Within r²SCAN + spin-orbit coupling, ZrNi9Al2 [P4/mmm, No. 123] is found to have a spin magnetisation of 0.13 T. V3Cr2Au [P4/mmm, No. 123] was studied in r²SCAN + spin-orbit coupling, where its spin magnetisation equals 0.23 T.